Calculated properties

[r2SCAN, against HSE06's band edges] monoclinic Ga2O3, Ag dopant on a Ga site: position of the defect's donor level below E_CBM = 2.83 eV, acceptor ionization energy = 2.64 eV, min(ET − EV, EC − ET) for the deepest defect level = 1.54 eV
[r²SCAN] β-BaP2O6, at 600 K: median vg of heat-carrying phonons along the direction of lowest κ = 1.8 km/s, median lifetime of heat-carrying phonons along the direction of lowest thermal conductivity = 1.9 ps
[revPBE+D3] Eu3In2P4 (Pnnm): net magnetization = 2.3 μB/atom
[r²SCAN] SmRu2Ge2 (I4/mmm): compression modulus = 141 GPa
[r²SCAN] amorphous Si38N29H20C13 at 2.526 g/cm³ (remark: a learned potential made the glass): dielectric constant κ (static) = 7.929
[r2SCAN+U] Y3VO6 (Cmc21): rms vibrational amplitude of O in the a direction at 298 K = 0.083 Å, O rms displacement from equilibrium along b, ⟨u_b²⟩^(1/2), at 298 K = 0.079 Å, square root of the c-axis mean-square displacement (MSD) of O at 298 K = 0.078 Å
[HSE] LaInTeO6(10-10) surface (P312), La-terminated, with 2 O beneath, from the bulk band edges: valence band maximum below the vacuum level = 6.0 eV
[r²SCAN] TbPd2Ge (Pnma): mean net atomic charge of Tb from Bader analysis = 1.65 e, mean net atomic charge of Pd from Bader analysis = -0.75 e, mean net atomic charge of Ge from Bader analysis = -0.16 e
[r²SCAN] A15 Ti3Ir: mean net atomic charge of Ti from Bader analysis = 0.98 e, mean net atomic charge of Ir from Bader analysis = -2.94 e
[r²SCAN] Ca3AgZn8 (R3m): Ca 3d partial density of states at the Fermi level per eV per Ca atom = 0.54, Ag 4d partial density of states at the Fermi level per eV per Ag atom = 0.035, Zn 3d partial density of states at the Fermi level per eV per Zn atom = 0.008
[r²SCAN] ScIrSb (F-43m): absorption cross section per unit volume of a small sphere in water from 400 to 700 nm = 6.5 μm²/μm³, absorption cross section per unit volume of a small sphere in water from 700 to 1350 nm = 15 μm²/μm³
[r²SCAN] Be5Si2N6 (Pmm2): shear modulus = 198 GPa, E = 465 GPa
[r²SCAN] AlNb3(PO4)6 (R3): Fröhlich coupling constant α for holes = 7.25, mean longitudinal optical phonon energy = 92 meV
[HSE06 + spin-orbit coupling] CrO2F2 (P21/c), electrons in the conduction band (remark: The electrons are so heavy that they may hop rather than move in bands, which the calculation assumes): maximum power factor divided by relaxation time at 300 K = 11 ×10¹⁰ W/(m K² s), maximum power factor divided by relaxation time at 900 K = 10 ×10¹⁰ W/(m K² s)
[r²SCAN] SrPd6Sb4 (P-6m2): absorption cross section per unit volume of a small sphere in water from 400 to 700 nm = 24 μm²/μm³, absorption cross section per unit volume of a small sphere in water from 700 to 1350 nm = 5.9 μm²/μm³
[GGA-PBEsol] Ga5P3As2 (Cm), at 2 GPa: static relative permittivity = 13
[r2SCAN+rVV10] marcasite-type CuSe2(010)/hexagonal ZnO(11-20) junction (remark: this method failed a lab check: work of separation): work of separation = 0.537 J/m2
[r2SCAN+rVV10] Hf4SnTe5 (C2/m): imaginary part of the dielectric constant due to interband transitions at 3 eV = 9.3, imaginary part of the dielectric constant due to interband transitions at 5 eV = 9.1
[r²SCAN] Ni3CuBe4 (Im-3m): compression modulus = 186 GPa
[HSE] PaMnAsO (P4/nmm): calculated band gap Eg = 0.0 eV
[r2SCAN + spin-orbit coupling] PbSn3Te4 (Cmmm) (remark: The undoped crystal's own electrons and holes change the coefficient by 10 μV/K or more up to 10¹⁸ per cm³ at 300 K, up to 10¹⁹ at 600 K and up to 10²⁰ at 900 K, and the second set's often at heavier doping and lower temperature too. Those values hang on the gap, and on giving electrons and holes the same relaxation time. r2SCAN usually makes a gap too narrow. HSE06 gives these bands a gap of 0.05 eV): σcc/τ at zero doping and T = 600 K = 3.3 ×10¹⁸ per Ω m s, σcc/τ at zero doping and T = 900 K = 7.6 ×10¹⁸ per Ω m s
[r²SCAN] K3Mn2O8(10-11) surface (R-3m), terminated by half a layer of K, with K and O beneath: mean of the two principal surface stresses (tension positive) = 0.1 N/m
[r²SCAN] VSnSb (Fddd): V 3d partial density of states at the Fermi level per eV per V atom = 0.78, Sn 5s partial density of states at the Fermi level per eV per Sn atom = 0.029, Sn 5p partial density of states at the Fermi level per eV per Sn atom = 0.18, Sb 5s partial density of states at the Fermi level per eV per Sb atom = 0.022, Sb 5p partial density of states at the Fermi level per eV per Sb atom = 0.22
[r²SCAN] La2CuAl (P21/m): mean Bader basin volume V_Bader of La = 27.9 Å³, mean Bader basin volume V_Bader of Cu = 28.3 Å³, mean Bader basin volume V_Bader of Al = 23.8 Å³